Simulation summary

CaInAlSe4 (I-4) by GGA-PBEsol (remark: doubtful: it relaxed to a cell whose proportions differ from the given one's by over 8%) → unit-cell volume 385.0 Å³, number of formula units Z 2
tetragonal Co4LaKP4 (No. 123) by GGA-PBEsol → unit-cell volume 161.9 Å³, number of atoms in the cell 10
monoclinic Al4SbPAs2 (No. 6) by GGA-PBE → unit-cell volume (8 atoms) 195.2 Å³
tetragonal Pb3S2Te (No. 139) by MACE-MPA-0 (machine-learned potential) → unit-cell volume (Z = 2) 363.6 Å³, volume per atom 30.30 Å³
MgCr2S4 (Fd-3m) by r2SCAN+rVV10 → unit-cell volume (Z = 8) 1045 Å³, volume per atom 18.66 Å³
rhombohedral Zn12Rh5Sr2 (No. 166) by r²SCAN → unit-cell volume (hexagonal axes) 941.6 Å³, number of atoms in the cell 57
rhombohedral ordered Zr0.75Ti0.25S2 (No. 166) by PET-MAD-S 1.6+D3(BJ) (machine-learned potential) → unit-cell volume (hexagonal axes) 803.6 Å³, number of atoms in the cell 36
orthorhombic Ag4CaP2 (No. 65) by GGA-PBEsol → unit-cell volume (Z = 2) 247.7 Å³
tetragonal Rh4MnTi5 (No. 123) by r²SCAN → unit-cell volume 143.7 Å³, number of atoms in the cell 10
rhombohedral LiICl2 (No. 166) by PET-OMat-S (machine-learned potential) → unit-cell volume (hexagonal axes) 489.9 Å³, number of atoms in the cell 12
cubic MoThRa2O6 (No. 225) by HSE06 → unit-cell volume (Z = 4) 650.4 Å³
Ca2PtPd (Fm-3m) by GGA-PBEsol → unit-cell volume (Z = 4) 326.4 Å³